r2SCANh predicts that Y2MgZrO6 [P21/c, monoclinic] has a computed direct gap Eg^dir of 6.20 eV, a calculated density of 5.33 g/cm³ and an energy relative to competing phases of 53 meV/atom.
r2SCAN gives Zn2VO3(PO4) [Cm, monoclinic] a maximum polar-mode LO frequency ωLO of 1133 cm-1.
PBEsol gives CsKPdC2 [P3m1] a C33 of 241.5 GPa, a C44 of 4.34 GPa and a VRH Poisson's ratio of 0.332.
r2SCAN gives a (100)-oriented Sr5Sb2O2 surface [Ima2, orthorhombic] a surface ionization potential of 2.26 eV.